[PET-OMAD-S (machine-learned potential)] tin silicide Sn3Si11 [R3m]: conventional cell volume (hexagonal axes, Z = 3) = 956.7 Å³, volume per atom = 22.78 Å³
[DFT-HSE06] ordered MgS0.5Te0.5 [I-42d]: unit cell volume = 441.2 Å³, number of atoms in the cell = 16
[BEEF-vdW] Sc3CAs [Cmcm]: unit-cell volume = 348.6 Å³, number of formula units Z = 4, volume per atom = 17.43 Å³
[DFT-r2SCAN] Mn4Fe2Ga3 [P-3m1]: cell volume (Z = 1) = 122.5 Å³
[DFT-PBEsol] hafnium tin titanium oxide HfSnTi2O8 [P2]: volume of the conventional unit cell (Z = 1) = 151.5 Å³
[PET-OMat-S (machine-learned potential)] Au-Zn-Ga compound Au6ZnGa [Fmmm] (remark: doubtful: it relaxed to a cell whose proportions differ from the given one's by over 8%): volume of the conventional unit cell (32 atoms) = 552.9 Å³, volume per atom = 17.28 Å³
[MACE-MPA-0+D3(BJ) (machine-learned potential)] barium lead tin oxide BaPbSn2O6 [Cm]: unit cell volume (20 atoms) = 284.0 Å³
[DFT-r2SCAN] bismuth titanium niobium oxide Bi3TiNbO9 [P21]: cell volume (Z = 2) = 373.5 Å³